First-principles data

Within hybrid DFT (HSE06), AgMg2P2O8 [No. 108] is found to have a unit cell volume of 759.7 Å³ and a number of formula units Z of 4.

Ga3P2As [No. 44] was studied in GFN1-xTB (tight binding), where its unit-cell volume (Z = 2) equals 275.0 Å³ and its volume per atom equals 22.92 Å³.

c-BN was studied in DFT-PBEsol, where its unit cell volume equals 46.83 Å³, its number of formula units Z equals 4 and its volume per atom equals 5.854 Å³.

Within r2SCAN+rVV10, InAuTe2 [No. 122] is found to have a cell volume V (Z = 4) of 524.3 Å³.

Within hybrid DFT (HSE06), PtPd2ReO6 [No. 65] (remark: doubtful: it relaxed to a cell whose proportions differ from the given one's by over 8%) is found to have a conventional cell volume of 224.7 Å³ and a number of formula units Z of 2.

GeSiC2 [No. 160] was studied in DFT (LDA), where its cell volume (hexagonal axes) equals 172.0 Å³ and its number of formula units Z equals 3.

Within DFT-PBE, AlVB4 [No. 47] is found to have a unit cell volume (6 atoms) of 48.51 Å³ and a volume per atom of 8.085 Å³.

TaLaO4 [No. 119] was studied in AM05, where its unit cell volume (Z = 2) equals 192.5 Å³ and its volume per atom equals 16.04 Å³.

RbAuZn [P-3m1] was studied in DFT (LDA), where its conventional cell volume equals 349.3 Å³ and its number of atoms in the cell equals 12.

Within DFT (r2SCAN), NpBaNa2F8 [No. 119] is found to have a volume of the unit cell (Z = 2) of 371.3 Å³ and a volume per atom of 15.47 Å³.

Within DFT-PBEsol, Pt2TiZr [No. 2] is found to have a conventional cell volume of 138.2 Å³ and a number of formula units Z of 2.

Within r2SCAN+U, ZrCr2ScF12 [No. 1] is found to have a cell volume V of 230.2 Å³, a number of atoms in the cell of 16 and a volume per atom of 14.39 Å³.